Calculated properties

r²SCAN+U run on Ca2Fe22O33 (P1) finished: electron band mass = 3.10 m₀
DFT (r2SCAN) run on hexagonal CdSe, strained +6.75% in shear between [11-20] and [0001] finished: electron band mass = 0.10 m₀ [experimental value: unstrained CdSe (P63mc): electron mass = 0.13 m_e (mean value)]
r²SCAN+U run on BiNiO8V2 (P-3m1, trigonal) finished: electron band mass = 5.40 m₀
r²SCAN+rVV10 run on Br5In3Sn (P212121, orthorhombic) finished: electron band mass = 0.72 m₀
MS-B86bl run on MgZrO3 (R3c) (remark: doubtful) finished: electron band mass = 1.70 m₀
DFT-PBEsol run on Al3Ga2NP4 (R3m, rhombohedral) (remark: doubtful: the gap is so narrow that the bands may be inverted) finished: electron band mass = 0.13 m₀
r²SCAN+rVV10 run on C16H16CoN2O4 (P-1, triclinic) finished: electron band mass = 2.30 m₀
PBEsol+D3(BJ) run on GaInS3 (Cmc21, orthorhombic), 2D sheet, 2 ML finished: electron band mass = 0.26 m₀
DFT (r2SCAN) run on BiHgNaSr (F-43m, cubic) finished: electron band mass = 0.20 m₀
r²SCAN+rVV10 run on MnSe5Sr2Zr (Cmc21, orthorhombic) finished: electron band mass = 0.57 m₀
r²SCAN+U run on CaCl6KU (P-31c, trigonal) finished: electron band mass = 10.00 m₀
DFT (r2SCAN) run on ordered Cd0.125Hg0.125Zn0.75Se (P3m1, trigonal) finished: electron band mass = 0.11 m₀
HSE06+D3 run on C8H6Se2 (P21/c, monoclinic), under an applied pressure of 2 GPa (remark: doubtful: two programs disagree under rVV10) finished: electron band mass = 1.71 m₀
DFT (r2SCAN) run on HgS3Se3Zn5 (P3m1, trigonal) finished: electron band mass = 0.15 m₀
DFT (r2SCAN) run on CaIn2S4 (Cccm, orthorhombic) finished: electron band mass = 0.51 m₀
DFT-PBEsol run on O16SeSr2TeV4 (C2/m, monoclinic), under an applied pressure of 4.5 GPa finished: electron band mass = 1.22 m₀
r²SCAN+rVV10 run on ordered ZrI2.5Cl0.5 (Amm2, orthorhombic) finished: electron band mass = 1.20 m₀
r²SCAN+rVV10 run on Cl4InRbSn (I4mm, tetragonal) finished: electron band mass = 0.36 m₀
DFT (r2SCAN) run on BeCu2Se4Si (I-42m, tetragonal) finished: electron band mass = 0.37 m₀
DFT (r2SCAN) run on RbSbZn (P63/mmc, hexagonal) finished: electron band mass = 0.08 m₀
DFT (r2SCAN) run on BaCu2H6Rb2 (C2/m, monoclinic) finished: electron band mass = 0.55 m₀
r²SCAN+U+rVV10 run on Tl2MoI2Cl4 (C2/m) finished: electron band mass = 2.40 m₀
r²SCAN+U run on NiO6Sc2Ti (R3, rhombohedral) finished: electron band mass = 6.20 m₀
r²SCAN+rVV10 run on C16H26Cl2N2O16 (P-1, triclinic) finished: electron band mass = 13.00 m₀